Simulation summary

Q: What does r2SCAN with independent particles and HSE06's gap, at long wavelengths give for ordered CdTa0.5Nb0.5O3 (P3, #143)?
A: The IPA birefringence Δn(0) in the static limit is 0.062 and the static refractive index in the independent-particle approximation is 2.09.

Task: estimate the r2SCAN+rVV10 with independent particles and HSE06's gap, at long wavelengths result for Rb2Cu2SeS (P-6m2).
Answer: IPA birefringence Δn(0) in the static limit 0.437 and static refractive index in the independent-particle approximation 2.34